First-principles data

Q: What does r2SCAN with HSE06 band edges give for Sb vacancy in CuNiSbS3 (P212121) (in the growth that favours it most)?
A: The charge-state +1 formation energy (EF at the VB maximum) is 1.86 eV, the charge-state 0 formation energy (EF at the VB maximum) is 2.56 eV, the charge-state -1 formation energy (EF at the VB maximum) is 2.63 eV, the charge-state -2 formation energy (EF at the VB maximum) is 3.31 eV and the charge-state -3 formation energy (EF at the VB maximum) is 4.42 eV.

Q: What does r²SCAN give for RbKAs2O6 (C2/c, monoclinic)?
A: The electron occupation of the 4p subshell per arsenic atom is 1.3, the band center ε_4p − E_VBM of occupied As states is -4.23 eV, the electron occupation of the 2p subshell per oxygen atom is 5.0 and the band center ε_2p − E_VBM of occupied O states is -1.87 eV.

Task: estimate the r²SCAN result for CsAtF2 (R-3m).
Answer: average Bader volume of Cs 38.2 Å3, average Bader volume of At 53.8 Å3 and average Bader volume of F 17.5 Å3

Task: estimate the r2SCAN+rVV10 result for C17H11NO (P-1, triclinic).
Answer: E above hull 231 meV atom⁻¹, cohesive energy (E_coh) 5.47 eV atom⁻¹ and crystal density 1.42 g/cm³